First-principles data

tetragonal CoMnFeO₄ [P4₁22] was studied in r2SCAN+U, where its energy above the hull (EAH) equals 23 meV atom⁻¹ and its crystallographic density Dx equals 5.13 g/cm^3.
Within TM, rhombohedral Y₂MnZrS₆ [R3] (remark: doubtful: it includes the strain energy of another functional's geometry) is found to have a formation energy of -1.69 eV per atom.
A randomly substituted solid solution of Cu₂ZnSi₀.₃₇₅Sn₀.₆₂₅S₄ [Pmn2₁] was studied in r2SCAN, where its formation energy equals -0.60 eV per atom.
rhombohedral NiRhO₂ [R3̄m] was studied in r2SCAN, where its mean Ni spin magnetic moment including the spin polarization it induces equals 1.2 μB and its mean Rh spin magnetic moment including the spin polarization it induces equals 0.97 μB.
Within r2SCAN, orthorhombic CaZr(PO₄)₂ [Pnma] is found to have an energy above the hull (EAH) of 0.0 meV atom⁻¹, a cohesive energy per atom of 6.18 eV per atom and a crystallographic density Dx of 3.48 g/cm^3.
monoclinic YSbI₆ [C2] was studied in r2SCAN shifted to the HSE06 gap with spin–orbit coupling, where its threshold energy for direct absorption of 1 per micrometer equals 2.82 eV, its theoretical blueshift of the absorption onset from the bandgap equals 0.05 eV, its threshold energy for direct absorption of 10 per micrometer equals 2.93 eV, its direct absorption coefficient at 589 nm equals 0.00 per μm and its ideal solar cell efficiency for a 0.5 μm thick absorber with direct absorption only equals 6.6 %.
triclinic Au₆GaSi [P1̄] was studied in r2SCAN, where its real part of the dielectric constant at a wavelength of 633 nm equals -20 and its dielectric loss factor ε″ at 633 nm wavelength equals 21.
Within r2SCAN with HSE06 band edges, a Cd antisite on the S site (Cd_S) in orthorhombic MgCd₂S₃ [Imm2] (Wyck. 2b, frac. coords. 0 0.5 0.27) is found to have an unpaired electron number in the q = +4 state of 0.00, an unpaired electron number in the q = +3 state of 1 and an unpaired electron number in the q = +2 state of 0.00.